Computed values

- Ca(HSeO4)2·H2O (space group P21/c): r2SCAN+rVV10 H–O nearest-neighbor distance 0.98 angstrom, Se–O nearest-neighbor distance 1.61 angstrom, Ca–O nearest-neighbor distance 2.33 angstrom
- calcium indium bromide (Ca$_3$In$_2$Br$_8$) (space group C2/m): r2SCAN+SOC energy separation of the spin-split valence bands 0.00 meV, valence-band spin-splitting coefficient α 0.00 eV Å, spin splitting of the conduction band 0.00 meV, spin-splitting parameter α of the conduction band 0.00 eV Å
- melt-quenched amorphous BCaSiO$_x$N$_y$ (B:Ca:Si = 62:21:17, O:N = 68:32): r2SCAN+rVV10 (remark: a learned potential made the glass) mean bond distance 1.806 angstrom, ΔE$_{form}$ -2.218 eV/atom
- Sn2AsP (space group R3m): r2SCAN+SOC energy separation of the spin-split valence bands 0.00 meV, spin splitting of the conduction band 0.00 meV, spin-splitting parameter α of the conduction band 0.08 eV Å
- francium silver cobalt fluoride (Fr$_2$AgCoF$_6$) (space group Immm): r2SCAN+U energy above the convex hull 0.0 meV/atom, mass density 6.84 g cm⁻³, formation energy E$_f$ calculated with spin–orbit coupling (SOC) -2.352 eV/atom
- ordered Zr$_{0.5}$Ti$_{0.5}$Al$_2$ (space group F-43m): r²SCAN plasma energy ħω_p 1.56 eV, root-mean-square Fermi velocity 3.13 ×10⁵ m/s, electrical resistivity times electron MFP 70.2 ×10⁻¹⁶ Ω m²
- sodium zinc platinum oxide (Na$_2$ZnPt$_2$O$_6$) (space group C2/m), evaluated at temperature T = 600 K: r²SCAN frequency at 50% cumulative lattice thermal conductivity 70 1/cm, frequency at 90% cumulative lattice thermal conductivity 176 1/cm
- LaZrNO2 (space group I212121): r²SCAN electron band mass 0.67 m₀
- Eu$_2$Si$_5$N$_8$ (space group Pmn2$_1$): r²SCAN m$_e$* along c 0.62 m₀, electron effective mass m$_e$* along the a direction 1.9 m₀, conduction-band effective mass along b 9.8 m₀
- strontium tin sulfide (SrSnS$_3$) (space group Pnma), Sr$_\text{Sn}$ center, in the growth limit that most favours this defect: r2SCAN with HSE06 band edges defect formation energy ΔH$_D$,q (q = -2, E$_F$ = E$_V$) 4.23 eV
- copper gallium diselenide (110) on copper(I) bromide (110): r2SCAN+rVV10 with HSE06 band edges (remark: this method missed its lab check) ΔE$_v$ (CuGaSe$_2$ relative to CuBr) 0.26 eV, ΔE$_c$ (CuGaSe$_2$ relative to CuBr) -0.56 eV
- Nb5Rh (space group Cmmm): r²SCAN plasma energy ħω_p 5.74 eV, root-mean-square Fermi velocity 5.26 ×10⁵ m/s, electrical resistivity times electron MFP 8.52 ×10⁻¹⁶ Ω m², minimum plasma energy ħω_p 5.48 eV, maximum plasma frequency 6.18 eV, product of bulk resistivity and mean free path (ρ$_{0λ}$) along the optimal axis 7.63 ×10⁻¹⁶ Ω m²
- Mo-Pt compound MoPt$_3$ (space group I4/mmm): r²SCAN g(E$_F$) 0.66 per eV per atom
- lanthanum rhodium germanide (LaRhGe) (space group P4/nmm): GGA-PBEsol lowest q = 0 optical phonon frequency ν$_{opt}$ (minus sign if imaginary) 91.43 1/cm, phonon-limited basal-plane resistivity at 300 K 59.15 μΩ·cm, phonon-induced electrical resistivity in the c direction at 300 K 56.23 μΩ·cm, electron-phonon mass enhancement parameter λ 0.316, electron mean free path at 300 K 6.193 nm
- amorphous Zr$_{0.6}$Ca$_{0.4}$O$_{1.6}$ on an InGaP$_2$ substrate: dielectric-dependent PBE0 (remark: a learned potential made the glass; this method failed its lab check) calculated band-gap energy of the gate insulator 5.796 eV
- barium gadolinium selenide (BaGd$_2$Se$_6$) (space group Immm): r²SCAN bulk modulus B$_0$ 46 GPa